Computed values

- NaZnGa<sub>3</sub>GeTe<sub>4</sub> in #198: r2SCAN+rVV10 magnetic moment 0.00 μB per atom
- tetragonal Nb<sub>3</sub>Si: DFT-r2SCAN magnetic moment 0.00 μB per atom